Computed values

Q: What does DFT-r2SCAN give for monoclinic gallium sesquisulfide (Cc, no. 9) (+2.4% (001) biaxial strain, out-of-plane dimension fixed)?
A: The energy relative to the unstrained cell is 5.781 meV/atom and the mean in-plane stress, positive in tension is 1.638 GPa.

Q: What does SevenNet-0 (machine-learned potential) give for Cu2AlBS4 (I-4) (+1.6% biaxial strain in the (001) plane, other dimensions held)?
A: The energy relative to the unstrained cell is 5.047 meV/atom and the mean in-plane stress, positive in tension is 2.981 GPa.

Q: What does DFT-PBEsol give for zinc-blende ZnSe (+1% axial strain along [110] at fixed cross-section)?
A: The energy relative to the unstrained cell is 0.629 meV/atom and the uniaxial stress, positive in tension is 1.084 GPa.

Task: estimate the EDIP (force field) result for 6H-silicon carbide (P63mc, no. 186) (sheared by +3.6% between the [11-20] and [1-100] axes).
Answer: energy relative to the unstrained cell 6.402 meV/atom and shear stress 5.448 GPa

Q: What does PET-OMat-S+D3(BJ) (machine-learned potential) give for Al4GaAs2Sb3 (I-4m2, no. 119) (-1.5% (001) biaxial strain, out-of-plane dimension fixed)?
A: The energy relative to the unstrained cell is 5.170 meV/atom and the mean in-plane stress, positive in tension is -2.148 GPa.

Task: estimate the DFT (LDA) result for B8 magnesium telluride (biaxially strained by +1.5% in the (11-20) plane).
Answer: energy relative to the unstrained cell 3.282 meV/atom and mean in-plane stress, positive in tension 1.368 GPa

Task: estimate the GFN1-xTB (tight binding) result for Si5CGe4 (I-4m2, no. 119) (sheared by +2.4% between the [110] and [001] axes).
Answer: energy relative to the unstrained cell 1.939 meV/atom and shear stress 1.285 GPa

Task: estimate the DFT-r2SCAN result for Al3InSb4 (I-42m, no. 121) (biaxially strained by -1% in the (100) plane).
Answer: energy relative to the unstrained cell 1.591 meV/atom and mean in-plane stress, positive in tension -0.839 GPa

Task: estimate the SevenNet-l3i5 (machine-learned potential) result for Co2FeTi2 (Immm, no. 71) (under uniaxial strain of -2% in the [001] direction).
Answer: energy relative to the unstrained cell 2.686 meV/atom and uniaxial stress, positive in tension -3.127 GPa

Q: What does SevenNet-l3i5 (machine-learned potential) give for Hg3MgS2Te2 (Pm, no. 6) (biaxially strained by +1.6% in the (001) plane)?
A: The energy relative to the unstrained cell is 2.643 meV/atom and the mean in-plane stress, positive in tension is 0.851 GPa.

Task: estimate the DFT-PBEsol result for K4CsH5 (C2/m, no. 12) (biaxially strained by -1.5% in the (001) plane).
Answer: energy relative to the unstrained cell 1.022 meV/atom and mean in-plane stress, positive in tension -0.469 GPa

Task: estimate the DFT-r2SCAN result for GaCuBeSe3 (Cc, no. 9) (biaxially strained by +1% in the (001) plane).
Answer: energy relative to the unstrained cell 1.919 meV/atom and mean in-plane stress, positive in tension 1.543 GPa